HfMoO5 [I4mm, No. 107]
functional: PET-MAD-S 1.6 (machine-learned potential)
conventional cell volume: 266.7 Å³
number of formula units Z: 2

GeSc2Te4 [I-4m2, No. 119]
functional: PET-MAD-S 1.6 (machine-learned potential)
conventional cell volume (Z = 2): 413.4 Å³

Co2Pt2Ni5 [C2/m]
functional: DFT (r2SCAN)
conventional cell volume (18 atoms): 212.5 Å³
volume per atom: 11.80 Å³

VSbO4 (vanadium antimonate) [Cmmm, No. 65]
functional: r2SCAN+U
conventional cell volume (Z = 2): 132.4 Å³

MAX-phase V2GeC
functional: vdW-DF2
conventional cell volume (Z = 2): 102.4 Å³

VO2(B) [C2/m]
functional: hybrid DFT (HSE06)
conventional cell volume (Z = 8): 271.0 Å³

Zr4CoNiGe2Si2 [Cm, No. 8]
functional: DFT (r2SCAN)
conventional cell volume (Z = 2): 326.7 Å³
volume per atom: 16.33 Å³

Al4P3N [P-43m, No. 215]
functional: DFT-PBEsol
conventional cell volume: 139.0 Å³
number of formula units Z: 1
volume per atom: 17.37 Å³

Be2CdZnSe4 [R3m, No. 160]
functional: DFT-PBEsol
conventional cell volume (hexagonal axes): 499.6 Å³
number of formula units Z: 3
volume per atom: 20.82 Å³

zinc-blende SnGe
functional: hybrid DFT (HSE06)
conventional cell volume: 230.2 Å³
number of formula units Z: 4

MoRh3Al2 [P4/mmm, No. 123]
functional: HSE12s
conventional cell volume: 79.90 Å³
number of formula units Z: 1
volume per atom: 13.32 Å³

Cs3ScSiS5 [C2/m]
functional: hybrid DFT (HSE06)
conventional cell volume: 1425 Å³
number of atoms in the cell: 40

ordered Sn0.1Si0.4Ge0.5 [I-4m2, No. 119]
functional: DFT (r2SCAN)
conventional cell volume (20 atoms): 453.0 Å³

CoCuAl2 [P4/mmm, No. 123]
functional: DFT-PBE
conventional cell volume: 49.66 Å³
number of atoms in the cell: 4
volume per atom: 12.42 Å³

HfW2N [P4/nmm, No. 129]
functional: MACE-MPA-0 (machine-learned potential)
conventional cell volume: 111.4 Å³
number of formula units Z: 2

LiHg2TlSe2S2 [C2, No. 5]
functional: DFT-PBEsol
conventional cell volume (Z = 2): 415.4 Å³

TlGaAl3As5 [Imm2, No. 44]
functional: r2SCAN+rVV10
conventional cell volume: 479.6 Å³
number of atoms in the cell: 20
volume per atom: 23.98 Å³

Ti5Al11 [P4mm, No. 99]
functional: DFT (r2SCAN)
conventional cell volume: 250.7 Å³
number of formula units Z: 1

BaZrN2 [P4/nmm, No. 129]
functional: WC
conventional cell volume: 142.7 Å³
number of formula units Z: 2

NbCu [R-3m, No. 166]
functional: DFT (r2SCAN)
conventional cell volume (hexagonal axes): 91.18 Å³
number of formula units Z: 3

PtPS [P213]
functional: PET-MAD-S 1.6 (machine-learned potential)
conventional cell volume (12 atoms): 197.8 Å³
volume per atom: 16.48 Å³

Hg2ZnTe3 [Imm2, No. 44]
functional: Stillinger-Weber (force field)
conventional cell volume: 381.7 Å³
number of atoms in the cell: 12

Sc3Ag2 [I4/mmm]
functional: HISS
conventional cell volume: 215.2 Å³
number of atoms in the cell: 10

MnFeAs4 [P2/m, No. 10]
functional: DFT-PBEsol
conventional cell volume: 90.07 Å³
number of atoms in the cell: 6
volume per atom: 15.01 Å³